Simulation summary

Formula, Space group, System, Functional, Remark, Result, observed
Ni2Nb, Cmcm, -, r²SCAN+SOC, -, D(E) averaged from about 0.4 eV below to about 0.4 eV above EF 0.596 states/eV per atom, -
MnAl, Imma, spins ferromagnetic, r2SCAN meta-GGA, -, D(E) averaged from about 0.4 eV below to about 0.4 eV above EF 0.651 states/eV per atom; electron spin polarization in an energy window around EF 2.04 %; largest local spin magnetic moment μ_spin 2.719 Bohr magnetons, "MnAl (τ, P4/mmm): ordered moment 1.94 μB (for Mn)"
LaSrTeSe, R3m, "neutral Se_Te, 28-atom host supercell", r2SCAN meta-GGA, -, D(E) averaged from about 0.4 eV below to about 0.4 eV above EF 0.470 states/eV per atom, -
AlZn4Au3Ca2, P-4m2, -, r2SCAN meta-GGA, -, D(E) averaged from about 0.4 eV below to about 0.4 eV above EF 0.387 states/eV per atom, -
RhIr3YCa, R3m, -, DFT-LDA, -, D(E) averaged from about 0.4 eV below to about 0.4 eV above EF 0.792 states/eV per atom, -
Ga2In9Mg, P4/mmm, -, DFT-LDA, -, D(E) averaged from about 0.4 eV below to about 0.4 eV above EF 0.425 states/eV per atom, -
RuBiPb, Fdd2, -, optB88-vdW, -, D(E) averaged from about 0.4 eV below to about 0.4 eV above EF 0.740 states/eV per atom, -
YGeS, I4/mmm, "Si substituting for Ge, 1 in 10", HISS, -, D(E) averaged from about 0.4 eV below to about 0.4 eV above EF 0.259 states/eV per atom, -
ScHfPd6, P4/mmm, "Ni substituting for Pd (next to 4 Hf and 8 Pd), 1 in 24", DFT-LDA, "doubtful: the average over energy may be far from the value at the Fermi level itself, and can even change the other way", D(E) averaged from about 0.4 eV below to about 0.4 eV above EF 0.385 states/eV per atom, -
Rh4TaHf3, Cm, -, DFT (PBEsol), -, D(E) averaged from about 0.4 eV below to about 0.4 eV above EF 0.630 states/eV per atom; G_Hill 41.96 GPa; modulus of elasticity (Hill average) 117.4 GPa; ω_max(Γ) of the simulation cell 208.9 cm^-1; formation energy referenced to the P21/m phases of TaRh and HfRh 20.34 meV per atom; νH 0.399, -
Cu4Mn3Ge2, P-62m, -, HSE06 hybrid DFT, -, D(E) averaged from about 0.4 eV below to about 0.4 eV above EF 0.243 states/eV per atom; electron spin polarization in an energy window around EF -13.36 %; largest local spin magnetic moment μ_spin 3.905 Bohr magnetons, -
In9LaCa2, P4/mmm, "Sc_Ca, site fraction 1/4", DFT (PBEsol), -, D(E) averaged from about 0.4 eV below to about 0.4 eV above EF 0.496 states/eV per atom, -
Pt2Ni3Sn4, P3m1, "neutral Sn-on-Pt antisite (8-fold site), 36-atom cell", optB86b-vdW, -, D(E) averaged from about 0.4 eV below to about 0.4 eV above EF 0.464 states/eV per atom, -
CsCl-type RuHf, -, -, HSE06 hybrid DFT, -, D(E) averaged from about 0.4 eV below to about 0.4 eV above EF 0.139 states/eV per atom, -
Rh3YP, I4mm, "neutral V_Rh (12-fold site), 25-atom host supercell", HSE06 hybrid DFT, "doubtful: the average over energy may be far from the value at the Fermi level itself, and can even change the other way", D(E) averaged from about 0.4 eV below to about 0.4 eV above EF 0.368 states/eV per atom, -
Mo2TaB2, P4/mbm, -, HSE06 hybrid DFT, -, D(E) averaged from about 0.4 eV below to about 0.4 eV above EF 0.363 states/eV per atom, -